First-principles data

At the r²SCAN level, monoclinic Nb$_5$V [C2/m, #12] shows a crystal density of 8.17 g/cm³.